First-principles data

triclinic BaCuRuO5 [P-1] / DFT-r2SCAN / energy above hull 98 meV/atom / cohesive energy 4.78 eV/atom / states at Fermi level 0.12 per eV per atom / unenhanced Sommerfeld coefficient 2.16 mJ/(mol K²) / density 6.12 g/cm³